Calculated properties

When BiBa4AsO in I4mm is calculated with r2SCAN and r2SCAN+rVV10, the largest electro-optic tensor element rij is 5.23 pm/V, the maximum electro-optic figure of merit n³r is 115 pm/V and the largest n³r divided by the dielectric constant along the field is 7.12 pm/V.

We ran DFT-r2SCAN on ordered ZnGe0.5Si0.5P2 in I-4 and found that its largest electro-optic tensor element rij is 2.85 pm/V, its maximum electro-optic figure of merit n³r is 90.6 pm/V and its largest n³r divided by the dielectric constant along the field is 7.72 pm/V.

We ran DFT-r2SCAN on CrY2O6 in I-42m and found that its largest electro-optic tensor element rij is 1.98 pm/V, its maximum electro-optic figure of merit n³r is 16.2 pm/V and its largest n³r divided by the dielectric constant along the field is 1.59 pm/V.

We ran DFT-r2SCAN on BiCa4AsO in I4mm and found that its largest electro-optic tensor element rij is 1.58 pm/V, its maximum electro-optic figure of merit n³r is 34.8 pm/V and its largest n³r divided by the dielectric constant along the field is 2.36 pm/V.